Calculated properties

At the PBEsol level, LaAcCs2SeS3 (space group Pm) shows a heat of formation of -1.88 eV per atom.
At the r2SCAN level, Hf6RuAs2 (space group P-62m) shows a heat of formation of -0.73 eV per atom.
According to r²SCAN+rVV10, WZrO5 (space group P4/nmm) has a heat of formation of -2.80 eV per atom.
According to PET-OMAD-S+D3(BJ) (machine-learned potential), Cs2SrTe2 (space group Ibam) has a heat of formation of -1.22 eV per atom.
At the r²SCAN+U level, VNb3RbCl11 (space group Pnma) shows a heat of formation of -1.68 eV per atom.
At the PBEsol level, Co2PdNi6 (space group C2/m) shows a heat of formation of 0.02 eV per atom.
According to SCAN+rVV10, PN2Br5 (space group P1) has a heat of formation of -0.40 eV per atom.
According to r2SCAN, Ni9WSi2 (space group P4/mmm) has a heat of formation of -0.27 eV per atom.
At the r2SCAN level, Co2CeGeN (space group Cmcm) shows a heat of formation of -0.69 eV per atom.
At the r2SCAN level, Ag4Mg5Sr2 (space group Immm) shows a heat of formation of -0.14 eV per atom.
According to WC, MgHgSn2As4 (space group I-4) has a heat of formation of -0.15 eV per atom.
At the r²SCAN+U level, CrCu2O4 (space group Fd-3m) shows a heat of formation of -1.25 eV per atom.